DFT results

Compound, Symmetry, Case, Theory, r2SCAN rms vibrational amplitude of Li per Cartesian direction at 298 K [Å]
LiLuO₂, Pnma, element: Li, "r2SCAN, harmonic", 0.110